Computed values

r2SCAN+rVV10 gives Mg2Al2Te2Se3 (P-3m1) a G of 20.1 GPa, an elastic modulus of 50.4 GPa, a transverse contraction ratio of 0.26, a D_calc of 4.22 g/cc, a modulus of hydrostatic compression of 32.5 GPa and a universal anisotropy of 1.1.
r2SCAN+rVV10 predicts that CaPtTe (F-43m) has a D_calc of 8.37 g/cc, an energy above the convex hull of competing phases of 221 meV per atom, a cohesive energy of the solid of 4.69 eV atom⁻¹ and a N(E_F) of 0.01 per eV per atom.
DFT-r2SCAN predicts that BaSrZrSnO6 (F-43m) has a bulk modulus B of 165 GPa.
r2SCAN+rVV10 with HSE06 band edges gives cubic C(111) on a cubic Si(111) substrate a conduction band offset of C with respect to Si of 3.25 eV. Experiment gives C on Si a Schottky barrier for electrons of 0.52 eV (single crystal, graphene contact on flat n-type Si, zero bias, ideality factor 3.9, interfacial insulating layer likely, Richardson plot).
DFT-PBEsol gives In4Ga2Sb3As3 (P3m1) (remark: metallic, and in good metals electrons carry most of the heat; the lattice part leaves out scattering by electrons, so may be too high) a softest optical mode frequency at q = 0 (negative if unstable) of 24.37 1/cm, a direction-averaged lattice contribution to the thermal conductivity at 300 K of 7.636 W m-1 K-1, a lattice thermal conductivity κ_⊥ (normal to c) at 300 K of 8.386 W m-1 K-1 and an isotopically pure lattice thermal conductivity κ_pure at 300 K, averaged over x, y and z of 7.670 W m-1 K-1.
DFT-r2SCAN gives KNaMgH4 (Cmcm) a convex hull distance ΔE_hull of 37 meV per atom, a cohesive energy of the solid of 2.16 eV atom⁻¹ and a D_calc of 1.54 g/cc.
r2SCAN+rVV10 predicts that alpha-(UO2)2(C2O4)(OH)2·2H2O has a number of electrons in occupied 6d states per U atom of 1.7, an occupied U 6d band center relative to the valence band maximum of -3.35 eV, a number of electrons in occupied 5f states per U atom of 2.6, an occupied U 5f band center relative to the valence band maximum of -1.75 eV, a number of electrons in occupied 1s states per H atom of 0.3 and an occupied H 1s band center relative to the valence band maximum of -6.56 eV.
DFT-HSE06 gives a S-on-Cd antisite in HgCd2S3 (Cmc21) (remark: further charges may be stable) a (2+/+) double donor level above the valence band of 0.53 eV, a (2+/+) double donor level below the conduction band of 1.08 eV, a (+/0) donor level above the valence band of 0.75 eV and a (+/0) donor level below the conduction band of 0.86 eV.
r2SCAN with HSE06 band edges predicts that a Fe atom occupying an In lattice site in cubic diindium trioxide (Wyckoff site 8a, x = 0, y = 0, z = 0) has a N_unpaired (q = +2) of 3, a N_unpaired (q = +1) of 4 and a N_unpaired (q = 0) of 5.
DFT-r2SCAN gives low-temperature argyrodite Cu8GeS6 a maximum longitudinal piezoelectric modulus e of 1.42 C m⁻², a maximum longitudinal piezoelectric strain constant of 33.9 pC/N, a largest shear component of the piezoelectric strain tensor of 43.2 pC/N, an absolute value of the hydrostatic piezoelectric modulus d_h of 12.8 pC/N, an effective g_33 along the optimum direction of 149 mV m/N and a maximum thickness-mode electromechanical coupling coefficient k_t² of 12.0 %.
DFT-r2SCAN predicts that Au4InP10 (R3m) has a volume of 19.4 Å^3/atom.
r2SCAN+rVV10 gives cubic CoAl2O4(100) on B1 MgO(100) a work of separation of 1.52 J m-2, a smallest cross-interface atomic separation of 1.81 Å and an interface dipole of 2.20 eV.
DFT-PBEsol predicts that Sc3Zr4Tc16Al (P3m1) has a magnetic moment of 0.00 Bohr magnetons per atom.
r2SCAN+rVV10 gives As2Se5 (Fdd2) a volume of 30.6 Å^3/atom.
HLE17 gives α-quartz SiO2 (P3221) (+2.4% shear strain between [11-20] and [0001]) an energy at which optical absorption first reaches 10 per micrometre of 8.911 eV, a R at 589 nm of 3.633 %, a refractive index at 589 nm of 1.471, an extinction coefficient κ (λ = 589 nm) of 0.000, a refractive index at 193 nm of 1.573 and an extinction coefficient κ (λ = 193 nm) of 0.000. In the lab, unstrained SiO2 (quartz, P3121) shows a refractive index of 1.544 (optical frequencies).
DFT-r2SCAN gives Ba2Zn3 (Cmcm) a nearest-neighbour Zn–Zn distance of 2.68 Å and a Ba–Zn nearest-neighbor distance of 3.43 Å.